Simulation summary

Cd4OS3 in Pmn2_1, electrons as charge carriers / r2SCAN+SOC / Seebeck coefficient α for a doping density of 1e+18/cm³ at 600 K: -340 μV/K / Seebeck coefficient α for a doping density of 1e+19/cm³ at 600 K: -160 μV/K / Seebeck coefficient α for a doping density of 1e+20/cm³ at 600 K: -51 μV/K
Ag2BaGeSe2S2 in C2, mobile holes (h⁺) / r2SCAN+SOC (remark: The undoped crystal's own electrons and holes change the coefficient by 10 μV/K or more up to 10¹⁸ per cm³ at 900 K, and the second set's often at heavier doping and lower temperature too. Those values hang on the gap, and on giving electrons and holes the same relaxation time. r2SCAN usually makes a gap too narrow. HSE06 gives these bands a gap of 1.29 eV) / Seebeck coefficient α for a doping density of 1e+18/cm³ at 600 K: 481 μV/K / Seebeck coefficient α for a doping density of 1e+19/cm³ at 600 K: 286 μV/K / Seebeck coefficient α for a doping density of 1e+20/cm³ at 600 K: 117 μV/K
antiperovskite BiCa3N in Pm-3m, electrons as charge carriers / r2SCAN+SOC (remark: The undoped crystal's own electrons and holes change the coefficient by 10 μV/K or more up to 10¹⁸ per cm³ at 600 K and up to 10¹⁹ at 900 K, and the second set's often at heavier doping and lower temperature too. Those values, of which some even have their sign reversed, hang on the gap, and on giving electrons and holes the same relaxation time. r2SCAN usually makes a gap too narrow. HSE06 gives these bands a gap of 0.63 eV) / Seebeck coefficient α for a doping density of 1e+18/cm³ at 600 K: -311 μV/K / Seebeck coefficient α for a doping density of 1e+19/cm³ at 600 K: -304 μV/K / Seebeck coefficient α for a doping density of 1e+20/cm³ at 600 K: -138 μV/K / Seebeck coefficient α for a doping density of 1e+21/cm³ at 600 K: -46 μV/K
W2Ag2O7 in P-1, electrons as charge carriers / HSE06+SOC / Seebeck coefficient α for a doping density of 1e+18/cm³ at 600 K: -701 μV/K / Seebeck coefficient α for a doping density of 1e+19/cm³ at 600 K: -502 μV/K / Seebeck coefficient α for a doping density of 1e+20/cm³ at 600 K: -304 μV/K / Seebeck coefficient α for a doping density of 1e+21/cm³ at 600 K: -112 μV/K
AuAgTe in C2/m, electrons as charge carriers / r2SCAN+SOC (remark: The undoped crystal's own electrons and holes change the coefficient by 10 μV/K or more up to 10²⁰ per cm³ at 300 K, up to 10²⁰ at 600 K and up to 10²¹ at 900 K, and the second set's often at heavier doping and lower temperature too. Those values, of which some even have their sign reversed, hang on the overlap, and on giving electrons and holes the same relaxation time. r2SCAN can close a real gap. HSE06 gives these bands no gap) / Seebeck coefficient α for a doping density of 1e+18/cm³ at 600 K: 15 μV/K / Seebeck coefficient α for a doping density of 1e+19/cm³ at 600 K: 14 μV/K / Seebeck coefficient α for a doping density of 1e+20/cm³ at 600 K: 13 μV/K / Seebeck coefficient α for a doping density of 1e+21/cm³ at 600 K: -13 μV/K
Al5P3Se3 in Pmm2, mobile holes (h⁺) / r2SCAN+SOC / Seebeck coefficient α for a doping density of 1e+18/cm³ at 600 K: 627 μV/K / Seebeck coefficient α for a doping density of 1e+19/cm³ at 600 K: 429 μV/K / Seebeck coefficient α for a doping density of 1e+20/cm³ at 600 K: 233 μV/K / Seebeck coefficient α for a doping density of 1e+21/cm³ at 600 K: 58 μV/K
In2Ba3O5F2 in I4/mmm, electrons as charge carriers / r2SCAN+SOC / Seebeck coefficient α for a doping density of 1e+18/cm³ at 600 K: -476 μV/K / Seebeck coefficient α for a doping density of 1e+19/cm³ at 600 K: -281 μV/K / Seebeck coefficient α for a doping density of 1e+20/cm³ at 600 K: -111 μV/K
CaPtSi in P213, holes / r2SCAN+SOC (remark: The undoped crystal's own electrons and holes change the coefficient by 10 μV/K or more up to 10²¹ per cm³ at 300 K, up to 10²¹ at 600 K and up to 10²¹ at 900 K, and the second set's often at heavier doping and lower temperature too. Those values hang on the overlap, and on giving electrons and holes the same relaxation time. HSE06 gives these bands no gap) / Seebeck coefficient α for a doping density of 1e+18/cm³ at 600 K: 16 μV/K / Seebeck coefficient α for a doping density of 1e+19/cm³ at 600 K: 16 μV/K / Seebeck coefficient α for a doping density of 1e+20/cm³ at 600 K: 16 μV/K / Seebeck coefficient α for a doping density of 1e+21/cm³ at 600 K: 16 μV/K
Bi4GeTe6S in P-3m1, holes / HSE06+SOC / Seebeck coefficient α for a doping density of 1e+18/cm³ at 600 K: -18 μV/K / Seebeck coefficient α for a doping density of 1e+19/cm³ at 600 K: 99 μV/K / Seebeck coefficient α for a doping density of 1e+20/cm³ at 600 K: 144 μV/K / Seebeck coefficient α for a doping density of 1e+21/cm³ at 600 K: 41 μV/K
BaInAlF6 in P3m1, electrons / r2SCAN+SOC / Seebeck coefficient α for a doping density of 1e+18/cm³ at 600 K: -704 μV/K / Seebeck coefficient α for a doping density of 1e+19/cm³ at 600 K: -506 μV/K / Seebeck coefficient α for a doping density of 1e+20/cm³ at 600 K: -314 μV/K / Seebeck coefficient α for a doping density of 1e+21/cm³ at 600 K: -144 μV/K
CaAl2TiO6 in C2/c, electrons / HSE06+SOC (remark: The electrons are so heavy that they may hop rather than move in bands, which the calculation assumes) / Seebeck coefficient α for a doping density of 1e+18/cm³ at 600 K: -821 μV/K / Seebeck coefficient α for a doping density of 1e+19/cm³ at 600 K: -623 μV/K / Seebeck coefficient α for a doping density of 1e+20/cm³ at 600 K: -424 μV/K / Seebeck coefficient α for a doping density of 1e+21/cm³ at 600 K: -225 μV/K
orthorhombic Ca2Ge, mobile holes (h⁺) / HSE06+SOC / Seebeck coefficient α for a doping density of 1e+18/cm³ at 600 K: 525 μV/K / Seebeck coefficient α for a doping density of 1e+19/cm³ at 600 K: 330 μV/K / Seebeck coefficient α for a doping density of 1e+20/cm³ at 600 K: 151 μV/K / Seebeck coefficient α for a doping density of 1e+21/cm³ at 600 K: 40 μV/K
SnCuY3S7 in P6_3, electrons as charge carriers / HSE06+SOC / Seebeck coefficient α for a doping density of 1e+18/cm³ at 600 K: -639 μV/K / Seebeck coefficient α for a doping density of 1e+19/cm³ at 600 K: -441 μV/K / Seebeck coefficient α for a doping density of 1e+20/cm³ at 600 K: -249 μV/K / Seebeck coefficient α for a doping density of 1e+21/cm³ at 600 K: -82 μV/K
RuAsP in Pmn2_1, mobile holes (h⁺) / HSE06+SOC / Seebeck coefficient α for a doping density of 1e+18/cm³ at 600 K: 681 μV/K / Seebeck coefficient α for a doping density of 1e+19/cm³ at 600 K: 484 μV/K / Seebeck coefficient α for a doping density of 1e+20/cm³ at 600 K: 293 μV/K / Seebeck coefficient α for a doping density of 1e+21/cm³ at 600 K: 132 μV/K
Pt3ZnO6 in Cmmm, mobile holes (h⁺) / r2SCAN+SOC (remark: The undoped crystal's own electrons and holes change the coefficient by 10 μV/K or more up to 10¹⁹ per cm³ at 600 K and up to 10²⁰ at 900 K, and the second set's often at heavier doping and lower temperature too. Those values hang on the gap, and on giving electrons and holes the same relaxation time. r2SCAN usually makes a gap too narrow. HSE06 gives these bands a gap of 1.12 eV) / Seebeck coefficient α for a doping density of 1e+18/cm³ at 600 K: 336 μV/K / Seebeck coefficient α for a doping density of 1e+19/cm³ at 600 K: 425 μV/K / Seebeck coefficient α for a doping density of 1e+20/cm³ at 600 K: 315 μV/K / Seebeck coefficient α for a doping density of 1e+21/cm³ at 600 K: 104 μV/K
Ga8As7N in F-43m, electrons / r2SCAN+SOC (remark: The undoped crystal's own electrons and holes change the coefficient by 10 μV/K or more up to 10²⁰ per cm³ at 300 K, up to 10²⁰ at 600 K and up to 10²⁰ at 900 K, and the second set's often at heavier doping and lower temperature too. Those values, of which some even have their sign reversed, hang on the overlap, and on giving electrons and holes the same relaxation time. r2SCAN can close a real gap. HSE06 gives these bands no gap) / Seebeck coefficient α for a doping density of 1e+18/cm³ at 600 K: -10 μV/K / Seebeck coefficient α for a doping density of 1e+19/cm³ at 600 K: -14 μV/K / Seebeck coefficient α for a doping density of 1e+20/cm³ at 600 K: -44 μV/K / Seebeck coefficient α for a doping density of 1e+21/cm³ at 600 K: -25 μV/K